First-principles data

We ran r2SCAN+rVV10 on BiP2O6F (P21/m) and found that its net magnetic moment μ is 0.0 μB/atom.

When a neutral vacant Pt site in LaRh$_2$PtB (P4/mmm, tetragonal) (simulation box of 30 atoms) is calculated with r²SCAN, the mean outward relaxation of the nearest neighbours around the defect is -0.172 Å and the maximum atomic displacement in the host lattice is 0.190 Å.

We ran r2SCAN+U on Sr$_4$Fe$_3$InO$_{12}$ (Im$\bar{3}$m, cubic) (remark: metallic, and in good metals electrons carry most of the heat) and found that its bulk modulus divided by modulus of rigidity is 1.67, its longitudinal wave speed c$_L$ is 6.97 km/s, its shear wave velocity is 4.02 km/s, its v$_m$ is 4.46 km/s, its T$_{Debye}$ is 581 K and its κ$_{min}$ is 1.6 W/m·K.

We ran HSE on Rb$_2$HfCl$_4$Br$_2$ (C2/m, monoclinic) and found that its formation energy is -2.0 eV/atom.

When Cs$_2$PbCu$_2$Br$_6$ (C2/m, monoclinic) is calculated with r2SCAN+rVV10, the band center ε_3d − E$_{VBM}$ of occupied Cu states is -0.97 eV, the 4p-projected electron count per Br site in the occupied bands is 5.6 and the band center ε_4p − E$_{VBM}$ of occupied Br states is -2.93 eV.

We ran r²SCAN on RbAcSiS₄ (P2₁/m, No. 11) and found that its r2SCAN band gap before spin-orbit correction is 3.40 eV.

We ran r2SCAN+rVV10 on Y2ZrS5 (Cmcm) and found that its average Bader charge of Y is 2.04 e, its average Bader charge of Zr is 2.23 e and its average Bader charge of S is -1.26 e.

When NaGe3P3 (Pmc21) is calculated with r²SCAN, the average electron effective mass is 0.42 m0.

We ran HSE on InVO(PO4) (P-1) and found that its calculated minimum direct energy gap is 3.05 eV.

We ran r2SCAN+U on CsFeCl$_3$·2H$_2$O (Pcca, orthorhombic) and found that its average spin moment per Fe atom including induced moments is 4 μ_B.

We ran r²SCAN on Ba2Pt3Sn5 (Ibam) and found that its plasma energy ħω_p is 3.56 eV, its rms band velocity at the Fermi level is 5.76 ×10⁵ m/s, its resistivity–mean free path product (ρλ) is 23.6 ×10⁻¹⁶ Ω m², its smallest principal plasma frequency is 3.10 eV, its maximum plasma energy ħω_p is 3.85 eV and its ρλ along the most favorable axis is 20.8 ×10⁻¹⁶ Ω m².

We ran optB88-vdW on AlB2-type uranium diboride and found that its net magnetic moment μ is 0.0 μB/atom.

Experimentally, WO3 (triclinic, P-1) has a density of 7.16 g/cm³. We ran r2SCAN+U on WO3 (P21/c) and found that its density ρ is 7.27 g/cm³ and its signed distance to the hull of all other phases (positive above) is -57 meV/atom.

When ZrTiSnO$_6$ (P4$_2$nm, tetragonal) is calculated with r²SCAN, the elastic stiffness constant C$_{11}$ is 270 GPa, the elastic stiffness constant C$_{12}$ is 183 GPa, the elastic stiffness constant C$_{13}$ is 156 GPa, the elastic stiffness constant C$_{33}$ is 450 GPa, the elastic stiffness constant C$_{44}$ is 102 GPa and the elastic stiffness constant C$_{66}$ is 211 GPa.

When La2Ni3Zn2 (C2/m) is calculated with r²SCAN, the 3d-projected electron count per Zn site in the occupied bands is 9.9 and the Zn 3d-band center vs. E$_F$ (occupied states) is -7.42 eV.

We ran r²SCAN on La$_2$CoAgN (P4/mmm, tetragonal) and found that its net magnetic moment μ is 0.0 μB/atom.

We ran r²SCAN on NiRuPt$_6$ (C2/m, monoclinic) and found that its average Bader charge of Ni is 0.53 e, its average Bader charge of Ru is 0.57 e and its average Bader charge of Pt is -0.18 e.

We ran r2SCAN+rVV10 on potassium calcium bromide (Cmcm, orthorhombic) and found that its magnitude of e²qQ/h at the Ca site is 0.631 MHz and its maximum calcium nuclear quadrupole resonance (NQR) frequency is 0.132 MHz.

We ran r²SCAN on ScPd$_2$Cu$_3$ (C2/c, monoclinic) and found that its Sc 3d projected DOS at the Fermi level (states/eV per Sc atom) is 0.59, its Pd 4d projected DOS at the Fermi level (states/eV per Pd atom) is 0.14 and its Cu 3d projected DOS at the Fermi level (states/eV per Cu atom) is 0.10.

We ran r2SCAN+rVV10 on C16H9CrMnO7 (P-1) and found that its 2p-projected electron count per C site in the occupied bands is 2.6, its band center ε_2p − E$_{VBM}$ of occupied C states is -5.74 eV, its 2p-projected electron count per O site in the occupied bands is 4.4 and its band center ε_2p − E$_{VBM}$ of occupied O states is -6.46 eV.

We ran r2SCAN+rVV10 with HSE06 band edges on a film of hexagonal AlB$_2$ (10$\bar{1}$2) on orthorhombic Sr$_3$As$_4$ (010) (remark: this method failed a lab check: a barrier's change between two metals on one substrate) and found that its electron barrier height is 0.73 eV and its hole barrier height is 0.40 eV.

We ran r²SCAN on Y4B3 (Cmcm) and found that its density ρ is 4.66 g/cm³, its signed distance to the hull of all other phases (positive above) is 46 meV/atom, its cohesive energy is 5.37 eV/atom and its density of states at the Fermi level is 0.59 per eV per atom.

We ran r2SCAN+rVV10 on SrInBr₂Cl (P2₁/m, No. 11) and found that its energy spacing of the two uppermost valence bands is 0.22 eV.

When CaSnS$_2$ (P2$_1$/m, monoclinic) is calculated with r2SCAN+rVV10, the average on-site IFC (Ca) is 86 N/m, the average on-site IFC (Sn) is 71 N/m and the average on-site IFC (S) is 82 N/m.

We ran PBE+U on Sr3CdV4O12 (P4/mmm) and found that its formation energy is -2.6 eV/atom.

We ran r²SCAN on Ca$_2$Zn$_5$Ga (Cmcm, orthorhombic) and found that its ħω_p (intraband, unscreened) is 4.17 eV, its lowest of the three principal unscreened plasma energies is 3.41 eV, its lowest plasmon excitation energy is 12.13 eV, its Q$_{LSP}$ (−ε′/ε″) at 633 nm is 0.82, its fraction of incident sunlight absorbed by an opaque specimen is 29 % and its daylight transmittance of a 10 nm film is 29 %.

When PrPt$_5$ (Cmmm, orthorhombic) is calculated with GGA-PBEsol, the lattice parameter a is 5.331 Å, the lattice parameter b is 9.234 Å, the c is 4.375 Å, the density ρ is 17.21 g/cm³, the mean nearest-neighbour distance is 2.737 Å and the average bond length from Pr to its 18 closest atoms is 3.325 Å.

When TaB (Cmcm) is calculated with HSE (remark: without LO-TO splitting), the highest optical phonon frequency at Γ is 608 1/cm.

We ran r2SCAN+rVV10 on CaY$_2$Te$_4$ (Imma, orthorhombic) (T = 600 K) and found that its median MFP of heat-carrying phonons is 18 nm, its median v$_g$ of heat-carrying phonons is 1.7 km/s and its median τ$_{ph}$ (heat carriers) is 10 ps.

We ran r2SCAN + SOC on holes in Sr4SnO6 (R-3c) (remark: The holes are so heavy that they may hop rather than move in bands, which the calculation assumes) and found that its thermopower S with 1e+18 carriers/cm³ at 300 K is 806 μV/K, its thermopower S with 1e+19 carriers/cm³ at 300 K is 607 μV/K, its thermopower S with 1e+20 carriers/cm³ at 300 K is 409 μV/K and its thermopower S with 1e+21 carriers/cm³ at 300 K is 210 μV/K.

We ran r2SCAN with HSE06 band edges on a Co-for-Sb substitution in barium antimonate (P$\bar{3}$1m, trigonal) (remark: further charges may be stable) and found that its zero-phonon line for electron capture in charge state 0 is 2.46 eV, its lattice relaxation energy for electron capture by the 0 charge state is 0.79 eV, its mean energy of the phonons coupled to electron capture by a center of charge 0 is 64 meV, its lower-bound estimate of the Huang–Rhys parameter S for electron trapping in charge state 0 is 12.2 and its PL peak position for radiative electron capture by the 0 charge state is 1.67 eV.

When Ba2Sn2Ge (C2/m) is calculated with r²SCAN, the elastic stiffness constant C$_{11}$ is 53.8 GPa, the elastic stiffness constant C$_{12}$ is 16.3 GPa, the elastic stiffness constant C$_{13}$ is 15.8 GPa, the elastic stiffness constant C$_{23}$ is 20.0 GPa and the elastic stiffness constant C$_{33}$ is 62.4 GPa.